Simulation summary

At the r2SCAN+rVV10 level, LiTlReCl6 (space group P-31c) shows a volume of the conventional unit cell of 484.9 Å³, a number of formula units Z of 2 and a volume per atom of 26.94 Å³.